First-principles data

We ran r²SCAN on Hf2N2Te (Immm) and found that its unit cell volume (10 atoms) is 191.3 Å³. When Li5TaO5 (C2/m) is calculated with rVV10, the unit cell volume is 219.7 Å³ and the number of formula units Z is 2. When CsNb₃O₆ (#148) is calculated with r²SCAN, the unit cell volume (hexagonal axes, Z = 6) is 1031 Å³ and the volume per atom is 17.19 Å³. We ran GGA-PBE on ZrCrMnOs (#119) and found that its unit cell volume is 117.8 Å³ and its number of atoms in the cell is 8. We ran r²SCAN on Sn₂GeRuS₄ (#1) and found that its unit cell volume is 173.0 Å³, its number of formula units Z is 1 and its volume per atom is 21.62 Å³. When ScTiB₃ (#63) is calculated with r²SCAN, the unit cell volume is 205.0 Å³ and the number of atoms in the cell is 20. We ran HSE on PdCu3 (R-3m) and found that its unit cell volume (hexagonal axes) is 153.6 Å³ and its number of atoms in the cell is 12. When WAu₂Ni₂ (#12) is calculated with r²SCAN, the unit cell volume is 142.5 Å³ and the number of formula units Z is 2. We ran revPBE on LaAgSb2 (P4/nmm) and found that its unit cell volume (8 atoms) is 220.1 Å³. When SrZn2In (F-43m) is calculated with rSCAN, the unit cell volume is 369.7 Å³ and the number of atoms in the cell is 16. When ZrTi3O8 (P2) is calculated with r²SCAN, the unit cell volume is 129.2 Å³ and the number of formula units Z is 1. We ran PET-MAD-S 1.6 (machine-learned potential) on Ag₃BiSe₄ (#121) and found that its unit cell volume is 456.1 Å³ and its number of atoms in the cell is 16. When Cu₅Al₃ (#65) is calculated with r²SCAN, the unit cell volume is 199.4 Å³ and the number of formula units Z is 2. When Sr₃NiN₂O (#123) is calculated with SOGGA (remark: not the ground state), the unit cell volume (Z = 1) is 121.5 Å³. We ran PET-MAD-S 1.6 (machine-learned potential) on KCl2 (P-1) and found that its unit cell volume is 192.7 Å³ and its number of formula units Z is 2. We ran PET-MAD-S 1.6+D3(BJ) (machine-learned potential) on vacancy-ordered double perovskite caesium hafnium iodide and found that its unit cell volume (36 atoms) is 1540 Å³.